At the DFT (r2SCAN) level, monoclinic Zn11PdMg17 [Cm] shows a cell volume of 1047 Å³ and a number of atoms in the cell of 58.

According to DFT (r2SCAN), orthorhombic Ta2AsP [Imm2] has a cell volume of 132.3 Å³ and a number of formula units Z of 2.

According to DFT (PBEsol), tetragonal BaCrO4 (barium chromate) [I41/a] has a cell volume (Z = 4) of 366.7 Å³.

According to r2SCAN0, hexagonal Pd2Si (palladium silicide) [P-62m] has a cell volume (9 atoms) of 124.3 Å³.

According to DFT (r2SCAN), Sr4CoN3 [C2/m] has a cell volume of 701.4 Å³ and a number of formula units Z of 4.

At the PET-MAD-S 1.6 (machine-learned potential) level, GaAs (gallium arsenide) shows a cell volume (Z = 4) of 182.6 Å³ and a volume per atom of 22.82 Å³.

According to DFT (r2SCAN), tetragonal InScLi2O4 [I-4m2] has a cell volume of 168.5 Å³ and a number of atoms in the cell of 16.

At the SevenNet-0 (machine-learned potential) level, trigonal ZnTiF6 (zinc hexafluorotitanate) [P-31c] shows a cell volume (16 atoms) of 214.7 Å³.

At the MACE-MPA-0 (machine-learned potential) level, triclinic CdAu2GeSe2S2 [P1] shows a cell volume (Z = 1) of 212.0 Å³.

At the r2SCAN+rVV10 level, monoclinic AuLiI3Br [Pc] shows a cell volume (Z = 2) of 378.5 Å³ and a volume per atom of 31.54 Å³.

According to PET-MAD-S 1.6 (machine-learned potential), wurtzite ZnS [P63mc] has a cell volume (4 atoms) of 78.45 Å³.

At the revPBE level, ZrHfS4 [P-4m2] shows a cell volume of 126.3 Å³ and a number of atoms in the cell of 6.

At the DFT (r2SCAN) level, Nb3VRu [C2/m] shows a cell volume of 322.6 Å³, a number of formula units Z of 4 and a volume per atom of 16.13 Å³.

At the DFT (PBEsol) level, Na2H4InO4Cl [P4/nmm] shows a cell volume (Z = 2) of 315.1 Å³ and a volume per atom of 13.13 Å³.

According to DFT (r2SCAN), monoclinic NpNiCeS4 [P21/m] has a cell volume (Z = 2) of 285.0 Å³ and a volume per atom of 20.36 Å³.

According to SevenNet-0 (machine-learned potential), glaserite-type Cr2NaK3O8 has a cell volume of 235.3 Å³ and a number of formula units Z of 1.

According to DFT (PBEsol), HfSiC2 [P3m1] has a cell volume of 52.14 Å³ and a number of formula units Z of 1.

At the DFT (PBEsol) level, orthorhombic Ga3Ni3Co3Zr2Hf [Imm2] shows a cell volume of 323.3 Å³, a number of formula units Z of 2 and a volume per atom of 13.47 Å³.

According to PET-OMat-S (machine-learned potential), triclinic Sc5SeS5 [P-1] has a cell volume (11 atoms) of 217.1 Å³.

At the DFT (r2SCAN) level, ThCr2Si2-type LaCo2Si2 [I4/mmm] shows a cell volume of 162.3 Å³, a number of atoms in the cell of 10 and a volume per atom of 16.23 Å³.

According to MACE-MPA-0 (machine-learned potential), rhombohedral TaNa2AsO6 [R-3] has a cell volume (hexagonal axes, 30 atoms) of 332.0 Å³.

According to DFT (r2SCAN), orthorhombic TaHfB4 [Immm] has a cell volume of 113.5 Å³, a number of atoms in the cell of 12 and a volume per atom of 9.460 Å³.

At the PET-OMat-S (machine-learned potential) level, Mo5W3 [Im-3m] shows a cell volume of 254.9 Å³ and a number of formula units Z of 2.

At the DFT (PBEsol) level, monoclinic Ac4SeS3Te2 [Cm] shows a cell volume of 653.3 Å³ and a number of atoms in the cell of 20.